r2SCAN+rVV10 run on C8H8BrClO [P2_1/c] finished: electron band mass = 2.70 mₑ
r2SCAN+U run on Y4Mo4O11 [Pbam] finished: electron band mass = 4.30 mₑ
r2SCAN+rVV10 run on Sr3PbSe4 [Pmmm] finished: electron band mass = 0.23 mₑ
r2SCAN+U run on K3V(PO4)2 [P-3m1] finished: electron band mass = 5.00 mₑ
r2SCAN run on SrTiV2O8 [P-3m1] finished: electron band mass = 1.40 mₑ
PBEsol run on CsTlZn2P2 [P-3m1] (remark: doubtful: the gap is so narrow that the bands may be inverted) finished: electron band mass = 0.25 mₑ
r2SCAN+U run on SrCr2O4 [P2_1/m] finished: electron band mass = 1.10 mₑ
r2SCAN run on Na2InGaTe4 [I-42m] finished: electron band mass = 0.16 mₑ